LiGaTeS (Pna21)
functional: r2SCAN meta-GGA
cell volume: 398.6 Å³
number of formula units Z: 4

Ga₃PAsSb (P3m1)
functional: DFT (PBE)
cell volume (6 atoms): 149.9 Å³

NaCsTe (P4/nmm)
functional: DFT (PBE)
cell volume: 248.6 Å³
number of atoms in the cell: 6

SnGeTeS₃ (P1)
functional: PET-MAD-S 1.6+D3(BJ) (machine-learned potential)
cell volume: 167.1 Å³
number of formula units Z: 1